{"compound": "rhombohedral silver tantalate", "space_group": "R3c", "system": "p-type conduction", "method": "r2SCAN with spin–orbit coupling", "Seebeck coefficient at 600 K and a carrier concentration of 1e+18 cm⁻³ [μV K⁻¹]": 842, "Seebeck coefficient at 600 K and a carrier concentration of 1e+19 cm⁻³ [μV K⁻¹]": 644, "Seebeck coefficient at 600 K and a carrier concentration of 1e+20 cm⁻³ [μV K⁻¹]": 445, "Seebeck coefficient at 600 K and a carrier concentration of 1e+21 cm⁻³ [μV K⁻¹]": 248}
{"compound": "Ga3Al2As3P2", "space_group": "Cm", "system": "[001]–[010] shear strain: +2.25%", "method": "MACE-MPA-0 (machine-learned potential)", "lowest zone-center optical phonon frequency (negative if imaginary) [1/cm]": 70.96}
{"compound": "BaPd2Zn", "space_group": "R-3m", "method": "DFT (r2SCAN)", "imaginary part of the interband dielectric function at 3 eV": 8.3, "imaginary part of the interband dielectric function at 5 eV": 4.1}
{"compound": "MnFe3Co", "space_group": "I4mm", "system": "neutral Fe vacancy (next to 4 Co and 4 Fe), 25-atom cell, from the pure elements", "method": "DFT (r2SCAN)", "remark": "doubtful: it includes the strain energy of another functional's geometry", "formation enthalpy [eV]": 2.51}
{"compound": "TiP4O12", "space_group": "C2/c", "method": "DFT (r2SCAN)", "modulus of rigidity (G) [GPa]": 33.8, "E-modulus [GPa]": 73.0, "negative ratio of transverse to axial strain": 0.08, "D_calc [g/cc]": 2.82, "hydrostatic bulk modulus [GPa]": 26.3, "universal elastic anisotropy (AU)": 2.1}
{"compound": "NaBiSn2Br8", "space_group": "P2/m", "method": "r2SCAN+rVV10", "mean Bader charge on sodium atoms [e]": 0.88, "mean Bader charge on bismuth atoms [e]": 1.53, "mean Bader charge on tin atoms [e]": 1.22, "mean Bader charge on bromine atoms [e]": -0.61}
{"compound": "24R-carborundum", "method": "DFT (r2SCAN)", "formation energy [eV/atom]": -0.30, "expt.": "SiC (phase not stated): formation enthalpy -67 kJ/mol (298 K)"}
{"compound": "Zr2GeSiTe2", "space_group": "P-4m2", "method": "r2SCAN+rVV10", "g(EF) [per eV per atom]": 0.19}